Calculated properties

Formula & Symmetry & System & Method & Formation enthalpy [eV] \\
\hline
silver ditungstate & P1̄, no. 2 & Vac(O)×, O-rich & DFT (r2SCAN) & 3.99 \\